Computed values

According to optB88-vdW, Sc₂RuPd (space group P4/mmm) has an atomic volume of 17 Å^3/atom.
At the DFT-r2SCAN level, a Mn substitutional on Ge in amorphous Ge–O (33.3 at.% Ge and 66.7 at.% O) (mean over sites) (remark: the same calculation in HSE06 failed its lab check; a learned potential made the glass) shows an ε(+/0) − Ev of 1.43 eV, an ε(0/-) − Ev of 2.67 eV and an ε(-/2-) − Ev of 4.32 eV.
At the r2SCAN+U level, Mg₁₄NiCoO₁₆ (space group Pmmm) shows an elastic stiffness C11 of 316 GPa, an elastic stiffness C12 of 98.1 GPa, an elastic stiffness C13 of 99.2 GPa, an elastic stiffness C22 of 315 GPa, an elastic stiffness C23 of 99.7 GPa and an elastic stiffness C33 of 315 GPa.
According to DFT-PBEsol, PbZrO₃ (space group Amm2) (+1.5% shear strain between [100] and [010]) has a calculated lowest direct band-gap energy E_dir of 2.826 eV.
At the DFT-r2SCAN level, TiSn3S4Te4 (space group C2) (-1.5% biaxial strain in the (100) plane) shows an atomic volume of 28 Å^3/atom.
When K2PtCl6 (phase not stated) is measured, the density is 3.499 g/cm³ (cubic). According to DFT-PBEsol, K2PtCl6 (space group P4/mnc) has a mass per unit volume of 3.516 g/cm^3, an average nearest-neighbor distance of 2.534 angstrom, a unit-cell parameter a of 6.826 angstrom, a unit-cell parameter c of 9.852 angstrom and a Cl-site bond distance averaged over the first neighbor shell of 2.317 angstrom.
At the r2SCAN+rVV10 level, (H₃O)Na₃(UO₂)₂(SeO₃)₄·H₂O (space group P1̄) shows a hole effective density of states (Nv) at 300 K of 4.8e+20 cm^-3 and an energy separation between the two highest valence bands of 0.00 eV.
At the DFT-r2SCAN level, Lu₂Pd₂O₇ (space group Fd3̄m) shows an E_f of -2.1 eV per atom.
At the r2SCAN+rVV10 with HSE06 band edges level, a Co substitutional on W in ordered W₀.₅Mo₀.₅S₂ (space group P6̄m2) shows a ZPL for capture of a valence-band hole (initial charge state -1) of 0.85 eV, a relaxation energy for hole capture in charge state -1 of 0.06 eV, a PL peak position for radiative hole capture by the -1 charge state of 0.79 eV and a full width at half maximum of the emission band at 300 K for hole capture at charge -1 of 0.13 eV.
At the HSE06 + spin-orbit coupling level, electron carriers in Cu₂MgSiTe₄ (space group I4̄2m) shows a max. power factor/τ (T = 300 K) of 6.8 ×10¹⁰ W/(m K² s), a max. power factor/τ (T = 600 K) of 22 ×10¹⁰ W/(m K² s) and a max. power factor/τ (T = 900 K) of 36 ×10¹⁰ W/(m K² s).
At the r2SCAN+rVV10 level, KNa₂HfCl₈ (space group P2/m) shows a conduction-band effective mass of 0.36 m0.
According to r2SCAN+rVV10, CuBr₂ (space group C2/m) has a 1D u_rms(Cu) at 298 K of 0.156 angstrom and a 1D u_rms(Br) at 298 K of 0.144 angstrom.
According to DFT-HSE06, Li2GaBS4 (space group I-4) has a calculated bandgap energy of 4.0 eV.
At the DFT-r2SCAN level, Cs₂KTlF₆ (space group C2/m) shows an electron density-of-states effective mass of 0.85 m0, a 300 K effective density of conduction-band states NC of 2e+19 cm^-3, an energy distance from the lowest conduction band to the next of 3.76 eV, a hole mass of 4.2 m0, a m*_DOS,h of 18 m0 and a hole effective density of states (Nv) at 300 K of 1.9e+21 cm^-3.
According to DFT-r2SCAN, Pd₃Ag₂Au₆ (space group C2/m) has a reflectance at 450 nm of 51 %, a reflectance at 550 nm of 56 %, a reflectance at 633 nm of 61 % and a reflectance at 650 nm of 61 %.
According to DFT-r2SCAN, Ca₃IrC₄ (space group C2/m) has an elastic stiffness C46 of 7.7 GPa.